First-principles data

[LDA] BeCd2Se3 [P3m1]: formation energy = -0.52 eV/atom
[r²SCAN] TlV3O6 [P21/m, monoclinic]: formation energy = -2.32 eV/atom
[r²SCAN] MgSiO3 [C2/m]: formation energy = -3.07 eV/atom; vs expt.: Mg2Si2O6 (enstatite, Pbca): formation enthalpy -3089.4 kJ/mol (298 K)
[r²SCAN] Pd2CuAu2 [C2/m, monoclinic]: formation energy = -0.09 eV/atom
[r²SCAN+rVV10] LaPaSe4 [P4/mmm, tetragonal]: formation energy = -1.82 eV/atom
[optPBE-vdW] CoPd2In2 [P3m1, trigonal]: formation energy = -0.10 eV/atom
[r²SCAN] Cs3PbHg2F9 [P-3m1, trigonal]: formation energy = -2.37 eV/atom
[optB86b-vdW] Ca3CoO6 [C2/m, monoclinic] (remark: doubtful: it includes the strain energy of another functional's geometry): formation energy = -2.20 eV/atom
[HSE06] Fe2BP3O12 [P63/m, hexagonal]: formation energy = -2.23 eV/atom
[r²SCAN] AgZn11Ga17 [Cm]: formation energy = 0.10 eV/atom
[r²SCAN] Cs2Ag3ZrF12 [C2, monoclinic]: formation energy = -2.48 eV/atom
[r²SCAN] beta-SrCN2 [R-3m]: formation energy = -0.99 eV/atom; vs expt.: SrCN2 (phase not stated): formation enthalpy -72.5 kcal/mol (298 K)